## Ti8Co15Si8 (F-43m)
r²SCAN results
net moment: 13.00 μB/formula unit